DFT (r2SCAN) gives orthorhombic TiZr2N3 in Immm a volume of the unit cell (12 atoms) of 135.4 Å³.
DFT (r2SCAN) gives monoclinic Cu5LaSi in P21/m a volume of the unit cell of 658.6 Å³ and a number of atoms in the cell of 42.